Calculated properties

| compound | symmetry | method | result |
|---|---|---|---|
| orthorhombic YNiO3 | - | r²SCAN | nearest-neighbour bond length d(Ni–O) 1.92 Å; nearest-neighbour bond length d(Y–O) 2.24 Å |
| Pd6CuGa2 | P4_2/mnm | r²SCAN | 4d-projected electron count per Pd site in the occupied bands 9.4; occupied Pd 4d band center relative to the Fermi level -2.90 eV; 3d-projected electron count per Cu site in the occupied bands 9.7; occupied Cu 3d band center relative to the Fermi level -2.42 eV; 4s-projected electron count per Ga site in the occupied bands 1.2; occupied Ga 4s band center relative to the Fermi level -7.12 eV |